orthorhombic Au₃InSn in Pmmn / r²SCAN / absorption of a small sphere in water (400 to 700 nm) 15 μm²/μm³ / absorption of a small sphere in water (700 to 1350 nm) 2.4 μm²/μm³
ZnSn7O8 in R3, (10-14) surface / r2SCAN+rVV10 / surface energy 0.47 J/m2
orthorhombic Cs₂Pt₃US₆ in Fmmm / r2SCAN+rVV10 / mean Bader charge (Cs) 0.83 e / mean Bader charge (Pt) 0.16 e / mean Bader charge (U) 2.08 e / mean Bader charge (S) -0.70 e
cubic In₃GaAs₄ in P4̄3m / r2SCAN+rVV10 / formation energy -0.09 eV/atom
orthorhombic TlMnScTe₃ in Cmcm / r2SCAN+rVV10 / formation energy -0.90 eV/atom
baddeleyite (zirconia), Mg-for-Zr substitution next to a Sr-for-Zr substitution / r²SCAN / binding energy (positive if they attract) (Mg_Zr(-2) + Sr_Zr(-2) → Mg_Zr–Sr_Zr(-4)) -0.50 eV
orthorhombic K₂SrCdSb₂ in Pmc2₁ / r2SCAN+rVV10 shifted to the HSE06 gap / calculated onset above band gap 0.12 eV / onset of direct absorption at 10 per μm 2.12 eV / direct absorption at 589 nm 9.7 per μm / efficiency of an ideal solar cell 0.5 μm thick by direct absorption 26.0 %
orthorhombic Y₅Mn₂C₇ in Cmmm / r2SCAN+SOC / magnetic anisotropy constant 0.14 MJ/m³ / magnetic anisotropy energy 0.090 meV per magnetic atom
hexagonal Mg₃Ga in P6₃/mmc / r²SCAN / interband ε2 (0.5 eV) 95 / interband ε2 (0.75 eV) 72 / interband ε2 (1 eV) 40 / interband ε2 (1.25 eV) 40 / interband ε2 (1.5 eV) 51 / interband ε2 (2 eV) 29
orthorhombic Ti₄Co₃Zn in Pmmm / r²SCAN / states at the Fermi level per eV per atom of its element (Ti 3d) 0.89 / states at the Fermi level per eV per atom of its element (Co 3d) 0.20 / states at the Fermi level per eV per atom of its element (Zn 3d) 0.020
orthorhombic MnCoB in Pnma, double counting: fixed, bands: r2scan, kelvin: 600 / r2SCAN+DMFT at 600 K with a fixed double counting, paramagnetic / paramagnet's gap by DMFT 0.0 eV / instantaneous local moment by DMFT 2.68 μB
rhombohedral MgY₂HfO₆ in R3̄, using the MgLa₂HfO₆ cell parameters / r²SCAN / lowest optical phonon at the zone centre (negative if imaginary) 121.3 cm⁻¹
orthorhombic CaSi₆N₈ in Imm2 / r²SCAN / nearest neighbours (Si–N) 1.68 Å / nearest neighbours (Ca–N) 2.39 Å
triclinic Re₂SeS₃ in P1̄ / r2SCAN+rVV10 / bulk modulus 57 GPa
orthorhombic zinc orthoborate (Zn₃(BO₃)₂) in Pnnm / r2SCAN+rVV10, without spin-orbit coupling, over all directions / electron effective mass 0.40 m_e
monoclinic Rb₃Pm₂HoTe₆ in C2/m / r2SCAN+rVV10 shifted to the HSE06 gap / refractive index at 589 nm (perpendicular to the ab plane) 2.58 / refractive index at 589 nm (along b) 2.89 / refractive index at 589 nm (along a) 2.89
Sc3WN5 in R-3 / r²SCAN / density 4.50 g/cm³ / cohesive energy 6.38 eV/atom
monoclinic C₄H₂N₄S₄ in C2/c / r2SCAN+rVV10 shifted to the HSE06 gap / refractive index at long wavelengths 1.98 / electronic permittivity 3.94 / refractive index at 589 nm 2.04 / birefringence at long wavelengths 0.267 / birefringence at 589 nm 0.287 / Abbe number 24
tetragonal VAgZn₂ in P4/mmm / r²SCAN / electrons per atom (filled shells, V 3d) 4.2 / band centre from the Fermi level (filled shells, V 3d) -1.55 eV / electrons per atom (filled shells, Ag 4d) 9.9 / band centre from the Fermi level (filled shells, Ag 4d) -5.34 eV / electrons per atom (filled shells, Zn 3d) 10 / band centre from the Fermi level (filled shells, Zn 3d) -7.59 eV
orthorhombic AgAuF₇ in Pnma / r²SCAN / field gradient Vzz (Ag) 16.1 ×10²¹ V/m² / field gradient's asymmetry (Ag) 0.23
hexagonal TiIrGa in P6̄2m / PBEsol+SOC / electron phonon coupling lambda 0.20 / three lowest branches share of lambda 23 % / superconducting temperature 0.00 K / superconducting temperature anisotropic 0.00 K / Sommerfeld coefficient with phonon enhancement 2.5 mJ/(K² mol of formula units) / states of both spins at Fermi level 0.29 per eV per atom
monoclinic Ba₃GaBi in C2/m / r2SCAN+rVV10 / calculated band gap with spin-orbit coupling 0.00 eV
monoclinic SrTcO₃ (110) surface in C2/m, 10.4 Å thick film / vdW-DF3-opt1 / calculated smallest direct gap 0.756 eV
orthorhombic lithium metagermanate (Li₂GeO₃) in Cmc2₁ / r²SCAN / electronic permittivity 2.86 / ionic permittivity 3.55 / refractive index 1.69 / birefringence 0.035 / reflectance below the gap 0.066 / electronic polarisability 5.79 Å³ per formula unit [observed: refractive index 1.73 (orthorhombic, at 589 nm)]